{"formula": "Cd2SeS", "sg": "Cm, #8", "xc": "DFT-PBE", "remark": "doubtful: it includes the strain energy of another functional's geometry", "mixing energy relative to CdSe and CdS in the P63mc structure [meV/atom]": 6.451}